Ta5Cu4Ge4 in #87
functional: r²SCAN
volume of the unit cell (26 atoms): 385.1 Å³